P6222 NbSi2(10-10) on F-43m BAs(110); r²SCAN+rVV10; shortest interatomic distance across the interface 2.10 Å; interfacial dipole -1.52 eV
hexagonal carbon(0001)/zirconium(IV) nitride (100); r²SCAN+rVV10; shortest interatomic distance across the interface 3.07 Å; interfacial dipole -0.491 eV
PrMg$_2$(100)/barium peroxide (001); r²SCAN+rVV10; shortest interatomic distance across the interface 1.93 Å; interfacial dipole 1.20 eV
silica(001) (P4$_1$2$_1$2)/phosphorus pentoxide (100), fit 2; r²SCAN+rVV10; shortest interatomic distance across the interface 1.56 Å
manganese aluminum (001)/copper antimony disulfide (001); r²SCAN+rVV10; shortest interatomic distance across the interface 2.36 Å
P63/mmc RhTe(10-11) on Cmcm La3TaO7(110); r²SCAN+rVV10; shortest interatomic distance across the interface 1.94 Å
P42/mnm Ti2N(111) on F-43m CdS(110); r²SCAN+rVV10; shortest interatomic distance across the interface 2.36 Å; interfacial dipole -0.114 eV
osmium(10$\bar{1}$0)/magnesium oxide (100); r²SCAN+rVV10; shortest interatomic distance across the interface 2.25 Å; interfacial dipole 2.09 eV
P6/mmm SrPd5(10-10) on P-3m1 La2O3(0001); r²SCAN+rVV10; shortest interatomic distance across the interface 2.10 Å; interfacial dipole 1.30 eV
Ni$_3$Sn$_4$(100)/LaMg$_3$(100); r²SCAN+rVV10; shortest interatomic distance across the interface 2.55 Å
AlB2-type yttrium disilicide (10$\bar{1}$0)/copper aluminum ditelluride (110); r²SCAN+rVV10; shortest interatomic distance across the interface 2.32 Å; interfacial dipole -0.212 eV
I41/a BaAu2O4(112) on Fd-3m Si(110); r²SCAN+rVV10; shortest interatomic distance across the interface 1.64 Å
Fm-3m Au(111) on P21/m ZrS3(001); r²SCAN+rVV10; shortest interatomic distance across the interface 2.77 Å; interfacial dipole 0.381 eV
cuprous oxide (110)/cubic germanium telluride (110); r²SCAN+rVV10; shortest interatomic distance across the interface 2.36 Å; interfacial dipole -0.16 eV
tetragonal barium titanate (100)/AgCu$_2$PS$_4$(010); r²SCAN+rVV10; shortest interatomic distance across the interface 1.92 Å
barium bromide (100)/cubic boron nitride (100); r²SCAN+rVV10; shortest interatomic distance across the interface 2.12 Å